{"compound": "orthorhombic PbFe2TeO6", "space_group": "Cmc21", "method": "r²SCAN+U", "unit cell volume [Å³]": 536.0, "number of formula units Z": 4}